Computed values

Within PBE0, the Si_Zr–N_O complex in monoclinic ZrO2 (remark: N_O–Si_Zr(+4) has rearranged away from the named sites) is found to have a (3+/4+) transition level above the valence band of 1.67 eV. Within r2SCAN meta-GGA, Nb on W's site next to a vacancy of W in 2H-WSe2 in P63/mmc (remark: at or just beyond a band edge in HSE06) is found to have a (0/1+) donor level above the valence band of -0.23 eV. The point defect Vac_O in SrCa(CO3)2 in Pmc21 (2b site (0.5, 0.15, 0.88)) was studied in HSE06 hybrid DFT, where its (2-/1-) double acceptor level above the valence band equals 6.68 eV and its (2-/1-) double acceptor level below the conduction band equals 0.11 eV. Within r2SCAN meta-GGA, Al on Ga's site next to a vacancy of N in wurtzite GaN in P63mc is found to have a (1+/3+) transition level above the valence band of -0.04 eV and a (0/1+) donor level above the valence band of 2.50 eV. Within r2SCAN with HSE06 band edges, the point defect Pt_Si in α-quartz SiO2 in P3221 is found to have a (1+/2+) double donor level above the valence band of 0.12 eV, a (1+/2+) double donor level below the conduction band of 7.66 eV, a (0/1+) donor level above the valence band of 1.69 eV, a donor ionization energy (0/1+) of 6.08 eV, an acceptor ionization energy (1-/0) of 3.70 eV and a (1-/0) acceptor level below the conduction band of 4.08 eV. Within r2SCAN with HSE06 band edges, the point defect I_Te in Cu2TiTe3 in C2/m (atomic position 4i: 0.09, 0, 0.83) is found to have a (0/1+) donor level above the valence band of 0.28 eV and a donor ionization energy (0/1+) of 0.11 eV. Within HSE06 hybrid DFT, the point defect Te_Sb in 2H-GaSb is found to have a (0/1+) donor level above the valence band of 0.74 eV and a donor ionization energy (0/1+) of 0.00 eV. Within HSE06 hybrid DFT, the point defect Co_W in La6WO12 in R-3 (remark: further charges may be stable) is found to have a (4-/3-) transition level above the valence band of 2.66 eV and a (4-/3-) transition level below the conduction band of 1.90 eV. Within DD-RSH-CAM, the point defect F_O in α-ZnSO4 (Wyckoff 4c, x = 0.13, y = 0.25, z = 0.77) (remark: By its imaginary polar vibration the perfect crystal would distort at 0 K, and these numbers are for the undistorted form) is found to have a (1-/1+) transition level above the valence band of 5.40 eV and a (1-/1+) transition level below the conduction band of 3.49 eV. Within r2SCAN with HSE06 band edges, interstitial Zr in Cu4Zr7S16 in R3m is found to have a (3+/4+) transition level above the valence band of 0.97 eV, a (3+/4+) transition level below the conduction band of 0.12 eV, a (2+/3+) triple donor level above the valence band of 1.02 eV, a (2+/3+) triple donor level below the conduction band of 0.07 eV, a (1+/2+) double donor level above the valence band of 1.06 eV and a (1+/2+) double donor level below the conduction band of 0.03 eV. N vacancy in MgNH in P6/m (site 6j at 0.14 0.63 0) was studied in DD-RSH-CAM (remark: further charges may be stable), where its (0/1+) donor level above the valence band equals 5.14 eV and its donor ionization energy (0/1+) equals 0.12 eV. Within r2SCAN+rVV10 with HSE06 band edges, Co on Y's site in BaYAgTe3 in Cmcm (remark: further charges may be stable) is found to have a (2-/1-) double acceptor level above the valence band of 1.00 eV and a (2-/1-) double acceptor level below the conduction band of 0.36 eV. Within HSE06 hybrid DFT, the point defect Vac_Ag in SrAgP in P63/mmc is found to have an acceptor ionization energy (1-/0) of 0.00 eV and a (1-/0) acceptor level below the conduction band of 0.89 eV. Within r2SCAN with HSE06 band edges, the point defect Vac_S in Ga2S3 in Imm2 (site at 0 0 0.24, multiplicity 2, Wyckoff letter a) is found to have a (0/2+) transition level above the valence band of 0.07 eV, a (0/2+) transition level below the conduction band of 2.51 eV, an acceptor ionization energy (1-/0) of 2.05 eV, a (1-/0) acceptor level below the conduction band of 0.53 eV, a (2-/1-) double acceptor level above the valence band of 2.14 eV and a (2-/1-) double acceptor level below the conduction band of 0.45 eV. The point defect Vac_O in SrLa2O4 in Fd-3m was studied in DD-RSH-CAM (remark: further charges may be stable), where its (1+/2+) double donor level above the valence band equals 3.92 eV, its (1+/2+) double donor level below the conduction band equals 2.67 eV, its (0/1+) donor level above the valence band equals 5.13 eV and its donor ionization energy (0/1+) equals 1.46 eV. Sn vacancy in In4Sn3O12 in P1 (site 1a at 0.26 0.08 0.54) was studied in HSE06 hybrid DFT (remark: further charges may be stable), where its (4-/0) transition level above the valence band equals 2.17 eV and its (4-/0) transition level below the conduction band equals 0.58 eV. Within DD-RSH-CAM, interstitial Ag in AgScSe2 in P-3m1 is found to have a (0/1+) donor level above the valence band of 1.70 eV and a donor ionization energy (0/1+) of 0.02 eV. Within HSE06 hybrid DFT, K vacancy in K2LiInAs2 in Cmce (site 8e at 0.25 0.18 0.25) is found to have an acceptor ionization energy (1-/0) of 0.07 eV and a (1-/0) acceptor level below the conduction band of 1.35 eV. Within r2SCAN with HSE06 band edges, the point defect Li_i in anti-bixbyite Mg3P2 is found to have a (0/1+) donor level above the valence band of 2.20 eV and a donor ionization energy (0/1+) of 0.04 eV. The point defect Vac_Mg in Mg2(BO3)F in Pnma (Wyckoff 4c, x = 0.13, y = 0.25, z = 0.57) was studied in DD-RSH-CAM, where its (2-/1-) double acceptor level above the valence band equals 3.66 eV and its (2-/1-) double acceptor level below the conduction band equals 5.61 eV. C on O's site in B-Ta2O5 in C2/c (site 8f at 0.11 0.45 0.97) was studied in HSE06 hybrid DFT, where its (2+/4+) transition level above the valence band equals 3.11 eV and its (2+/4+) transition level below the conduction band equals 1.60 eV. The point defect Vac_Al in Cs3Al2Sb3 in P21/m was studied in HSE06 hybrid DFT, where its (1-/1+) transition level above the valence band equals 0.58 eV and its (1-/1+) transition level below the conduction band equals 0.67 eV. The Na_Mg–N_O complex in MgO was studied in PBE0, where its (0/3+) transition level above the valence band equals 1.18 eV, its acceptor ionization energy (1-/0) equals 2.00 eV and its (2-/1-) double acceptor level above the valence band equals 3.90 eV. Within r2SCAN+rVV10 with HSE06 band edges, interstitial Al in BaAl2Te4 in P4/nbm (remark: further charges may be stable) is found to have a (1+/2+) double donor level above the valence band of 0.22 eV and a (1+/2+) double donor level below the conduction band of 2.03 eV.